crystal & space group & theory & result \\
\hline
Sr2Pb(OH)8 & P21/c & DFT (r2SCAN) & electron DOS effective mass 0.64 m_e; Nc at 300 K 1.3e+19 cm⁻³; energy difference between the first and second conduction bands 0.45 eV; effective mass of holes 8.5 m_e; hole DOS mass mdh 9.9 m_e; effective density of states for holes at T = 300 K 7.8e+20 cm⁻³ \\
La₂CuPtO₆ & P2₁/c, No. 14 & DFT (r2SCAN) & electron DOS effective mass 3.2 m_e; Nc at 300 K 1.4e+20 cm⁻³; CB1–CB2 separation within the CBM spin channel 0.00 eV; E_CBM(opposite spin) − E_CBM 1.52 eV; effective mass of holes 2.6 m_e; hole DOS mass mdh 3.5 m_e \\
ZnV₃O(PO₄)₃ & P2₁/m, No. 11 & r²SCAN+U & electron DOS effective mass 14 m_e; Nc at 300 K 1.4e+21 cm⁻³; CB1–CB2 separation within the CBM spin channel 0.00 eV; E_CBM(opposite spin) − E_CBM 0.37 eV; effective mass of holes 5.9 m_e; hole DOS mass mdh 5.1 m_e \\
BaB4O7 & Pnma & DFT (r2SCAN) & electron DOS effective mass 2.5 m_e; Nc at 300 K 1e+20 cm⁻³; energy difference between the first and second conduction bands 0.01 eV; effective mass of holes 4.4 m_e; hole DOS mass mdh 9.7 m_e; effective density of states for holes at T = 300 K 7.6e+20 cm⁻³ \\